DFT results

Calculations on Pd$_2$Ru (Immm) with GGA-PBEsol yield an E$_f$ of 0.19 eV/atom.
Calculations on Nb$_3$S$_4$ (P6$_3$/m) with SevenNet-0 (machine-learned potential) yield an E$_f$ of -1.10 eV/atom.
With r2SCAN+rVV10, we obtain for Ni$_6$MgO$_7$ (R$\bar{3}$) an E$_f$ of -1.48 eV/atom.
With r²SCAN, we obtain for Cs2TlAsO3 (R3m) an E$_f$ of -1.48 eV/atom.
With r2SCAN+rVV10, we obtain for Li3LaCrN3 (R-3) an E$_f$ of -0.93 eV/atom.
Calculations on VMnSe (F$\bar{4}$3m) with GGA-PBE yield an E$_f$ of -0.20 eV/atom.
With optB86b-vdW, we obtain for tin monosulfide (P6$_3$mc) an E$_f$ of -0.44 eV/atom. In the lab, SnS (Pnma) shows a formation enthalpy of -100 kJ/mol (298 K).
With r²SCAN, we obtain for Sn$_4$Ac (Cmmm) an E$_f$ of -0.31 eV/atom.
Calculations on cadmium germanium nitride (I$\bar{4}$2d) with r²SCAN yield an E$_f$ of -0.06 eV/atom.
With GGA-PBEsol, we obtain for ZrHfN$_2$ (P4/nmm) an E$_f$ of -1.90 eV/atom.
With r²SCAN, we obtain for Pb$_3$CuPd$_4$Ba (Cmcm) an E$_f$ of -0.36 eV/atom.
With r2SCAN+rVV10, we obtain for Nb$_2$CI$_2$ (R$\bar{3}$m) an E$_f$ of -0.35 eV/atom.